DFT results

CaZrSi2O7 in C2, at 600 K
functional: r2SCAN
lattice thermal conductivity: 2.0 W/(m K)
isotopically pure lattice thermal conductivity: 2.0 W/(m K)
lattice thermal conductivity in 100 nm grains: 1.9 W/(m K)
lattice thermal diffusivity: 0.70 mm²/s
isochoric heat capacity: 2.93 MJ/(m³ K)
heat capacity weighted anharmonic linewidth percent of frequency: 6.5

ScAu2Zn2Ga in P-3m1, trigonal
functional: r2SCAN
electrons per atom (filled shells, Ga 4s): 1.5
band centre from the Fermi level (filled shells, Ga 4s): -6.46 eV
electrons per atom (filled shells, Ga 4p): 2.9
band centre from the Fermi level (filled shells, Ga 4p): -3.54 eV

Ce2Pt3ZnSi4 in P-4m2, tetragonal
functional: r2SCAN
largest atomic moment: 0.85 μB
magnetisation: 0.00 T
size of the spin polarisation at Fermi level: 0.00 %
lead of parallel spins over the best other order: -17 meV per magnetic atom

Nb3TiN3 in Immm
functional: SevenNet-l3i5 (machine-learned potential)
shear modulus (Hill average): 114.4 GPa
Young's modulus (Hill average): 298.6 GPa
Poisson's ratio (Hill average): 0.305
longitudinal speed of sound in a polycrystal: 7.429 km/s
transverse speed of sound in a polycrystal: 3.937 km/s
elastic Debye temperature: 574.7 K

Au5Ge in C2/m, monoclinic
functional: BEEF-vdW
remark: doubtful: it includes the strain energy of another functional's geometry
formation energy: 0.1 eV per atom

NpP2O6F2 in C2/m
functional: r²SCAN+rVV10 shifted to the HSE06 gap
refractive index at 589 nm (along c): 1.60
refractive index at 589 nm (at 10° from a): 1.69
refractive index at 589 nm (at 10° from b): 1.69

F-43m BeTe(110) on I-42d CdSnP2(110), fit 4
functional: r²SCAN+rVV10
work of separation: 0.57 J/m²
shortest distance across: 2.12 Å
interface dipole: -0.14 eV

LuFe2O4 in Pm
functional: r²SCAN+U
electrons per atom (filled shells, O 2p): 5.1
band centre from the valence band top (filled shells, O 2p): -3.71 eV

Ti4Mn4N in R-3m, rhombohedral
functional: PBEsol
remark: the magnetic order is undecided
largest atomic moment: 0.81 μB
magnetisation: 0.17 T
size of the spin polarisation at Fermi level: 38 %
lead of parallel spins over the best other order: 0.0 meV per magnetic atom

Hf2O in P-3m1
functional: optB88-vdW
volume: 15 Å³ per atom

CsLiFe2I8 in P-3
functional: r²SCAN+U+rVV10
electron effective mass: 11.00 electron masses

Ag2ScAlTe4 in I-4, tetragonal
functional: r²SCAN+rVV10
bulk over shear modulus: 4.70
longitudinal sound speed: 3.40 km/s
transverse sound speed: 1.39 km/s
mean sound speed: 1.57 km/s
Debye temperature: 147 K
minimum lattice thermal conductivity: 0.34 W/(m K)

Na2MnCr2Se6 in C2/m, monoclinic
functional: r²SCAN shifted to the HSE06 gap
refractive index at long wavelengths: 3.33
electronic permittivity: 11.1
refractive index at 589 nm: 3.28
birefringence at long wavelengths: 0.734
birefringence at 589 nm: 0.576
onset of direct absorption at 1 per μm: 0.70 eV

α-MnMoO4-type CrVO4 in C2/m
functional: r²SCAN+U
electrons per atom (filled shells, Cr 3d): 4.0
band centre from the valence band top (filled shells, Cr 3d): -2.34 eV
electrons per atom (filled shells, V 3d): 2.9
band centre from the valence band top (filled shells, V 3d): -3.99 eV
electrons per atom (filled shells, O 2p): 4.8
band centre from the valence band top (filled shells, O 2p): -3.30 eV

CaYCuSe2S in Cmcm, orthorhombic
functional: HSE06+SOC
undoped Seebeck coefficient (a, 900 K): -563 μV/K
undoped Seebeck coefficient (b, 900 K): -161 μV/K

SrLaPt8B2 in P6/mmm, hexagonal
functional: r2SCAN
mean Bader charge (Sr): 1.45 e
mean Bader charge (La): 1.75 e
mean Bader charge (Pt): -0.48 e
mean Bader charge (B): 0.31 e

Ba2Mg3AlSn4 in P-4m2, tetragonal
functional: r2SCAN
shear modulus: 22.3 GPa
Young's modulus: 56.8 GPa
Poisson ratio: 0.28
density: 4.91 g/cm³
hydrostatic bulk modulus: 42.1 GPa
universal anisotropy index: 0.64

RhInCu2 in Pmm2, orthorhombic, at the lattice parameters of RhAgCu2
functional: r²SCAN+SOC
density of states within about 0.2 eV of the Fermi level: 0.443 states/eV per atom

(100) Ruddlesden-Popper Sr2TiO4 surface in I4/mmm, tetragonal, 9.7 Å slab
functional: MS-B86bl
surface electron affinity: 1.6 eV

TiVC2 in R-3m, rhombohedral
functional: r2SCAN
calculated band gap: 0.0 eV

Ho2Mo2C3 in C2/m, monoclinic
functional: r2SCAN
electron phonon coupling lambda: 0.47
three lowest branches share of lambda: 21 %
superconducting temperature without 4f moments: 1.3 K
superconducting temperature anisotropic without 4f moments: 1.8 K
superconducting temperature by McMillan's formula without 4f moments: 1.7 K
superconducting temperature by Allen and Dynes formula without 4f moments: 1.8 K

Ir8Pt in I4/mmm, tetragonal
functional: r²SCAN+SOC
density of states within about 0.2 eV of the Fermi level: 0.976 states/eV per atom

K2CdBr2Cl2 in C2/m, monoclinic
functional: vdW-DF2
bulk modulus: 19 GPa

GeO2(110) [P42/mnm] on RbAu(110) [Pm-3m]
functional: r²SCAN+rVV10 with HSE06 band edges
valence offset (film less substrate): -4.07 eV
conduction offset (film less substrate): -0.50 eV

Hg4Se3S in P-43m, cubic
functional: B3PW91
calculated band gap: 0.0 eV

BaY2Zn3 in P4/mmm, tetragonal
functional: r2SCAN
electrons per atom (filled shells, Ba 5p): 6.0
band centre from the Fermi level (filled shells, Ba 5p): -14.14 eV
electrons per atom (filled shells, Y 4d): 2.6
band centre from the Fermi level (filled shells, Y 4d): -1.64 eV
electrons per atom (filled shells, Zn 3d): 10
band centre from the Fermi level (filled shells, Zn 3d): -7.19 eV

UPd2Ge2 in I4/mmm, tetragonal
functional: r2SCAN
volume: 19 Å³ per atom

Ba2Cd3Ge in R-3m, rhombohedral
functional: PET-MAD-S 1.6 (machine-learned potential)
lowest optical phonon at the zone centre (negative if imaginary): 28.10 cm⁻¹

Rh2NiCu5 in C2/m, monoclinic
functional: PBEsol
volume: 12 Å³ per atom

ScZr6N8 in Fm-3m
functional: r2SCAN
states at the Fermi level: 0.16 per eV per atom

cubic Laves phase NbCo2
functional: revPBE+D3
formation energy: -0.2 eV per atom
experiment: formation enthalpy = -13.7 kcal/mol, or -0.198 eV/atom (298 K)

ZrNb2N3 in P-6m2, hexagonal, neutral N monovacancy (V_N) (site 2 of 3), 48-atom supercell
functional: HSE06
density of states within about 0.4 eV of the Fermi level: 0.285 states/eV per atom